Computed values

[PET-OMATPES (a learned potential that was trained on r2SCAN), at its own relaxed structure and not DFT's] A15 Mo3Ga (Pm-3n): conventional cell volume (8 atoms) = 120.8 Å³
[DFT (PBEsol)] BeCuGaS3 (Cm): volume of the unit cell (12 atoms) = 201.6 Å³